Simulation summary

- amorphous HfAl2O5, interstitial K, mean over sites, Fermi level at the valence band's top, against bcc K: r²SCAN (remark: the same calculation in HSE06 failed its lab check; a learned potential made the glass) formation energy for q = +1 -2.26 eV, formation energy for q = 0 1.94 eV